According to r2SCAN+rVV10, tetragonal TaAs(001) on top of cubic MgAg(110), fit 4 has a shortest nearest-neighbor distance across the interface of 2.70 Å.